DFT results

Q: What does HISS give for PbSc2SnO6 in R3?
A: The conventional cell volume (hexagonal axes) is 385.7 Å³ and the number of atoms in the cell is 30.

Task: estimate the r²SCAN+SOC result for Mo2Ge3 in I4/mmm.
Answer: unit cell volume 150.9 Å³, number of formula units Z 2 and volume per atom 15.09 Å³